Rh2Ni3 (R-3m, rhombohedral) was studied in PBEsol+DMFT, where its electronic specific heat coefficient equals 33.820 mJ/(mol K²).

Within PBEsol+DMFT, ZrNbN2 (P4/mmm) is found to have an electronic specific heat coefficient of 4.608 mJ/(mol K²).

TiV3Mo8 (P-4m2, tetragonal) was studied in PBEsol+DMFT, where its electronic specific heat coefficient equals 62.39 mJ/(mol K²).

Within PBEsol+DMFT, Ni3O8 (R-3, rhombohedral) (remark: not the ground state) is found to have an electronic specific heat coefficient of 78.09 mJ/(mol K²).

Within PBEsol+DMFT, ThCr2Si2-type SrRh2As2 is found to have an electronic specific heat coefficient of 8.675 mJ/(mol K²).

Ta2VWN4 (P3m1, trigonal) was studied in PBEsol+DMFT, where its electronic specific heat coefficient equals 5.264 mJ/(mol K²).

Hf4NbC5 (I4/m, tetragonal) was studied in PBEsol+DMFT, where its electronic specific heat coefficient equals 4.87 mJ/(mol K²).

Within PBEsol+DMFT, ReRh2 (Cmcm, orthorhombic) is found to have an electronic specific heat coefficient of 4.578 mJ/(mol K²).

Within PBEsol+DMFT, Ru2IrNi2Al5 (P4mm) (-3% uniaxial strain along [100]) is found to have an electronic specific heat coefficient of 11.30 mJ/(mol K²).

Within PBEsol+DMFT, MnFeGe2 (P4/mmm) (-2.25% biaxial strain in the (100) plane, other dimensions held) is found to have an electronic specific heat coefficient of 13.380 mJ/(mol K²).

Within PBEsol+DMFT, ordered PdNi2Zn0.5Cd2.5 (I4/mmm, tetragonal) (6 GPa) is found to have an electronic specific heat coefficient of 8.484 mJ/(mol K²).

Within PBEsol+DMFT, Ru5Co2Ni (R-3m, rhombohedral) is found to have an electronic specific heat coefficient of 163.44 mJ/(mol K²).